## HfZrSc2Ga4Sb4 in I4mm
HSE06 results
density of states within about 0.4 eV of the Fermi energy: 0.386 states/eV per atom
excess enthalpy over a mechanical mixture of I4mm HfSc3Ga4Sb4 and I4mm HfZr3Ga4Sb4: 17.94 meV per atom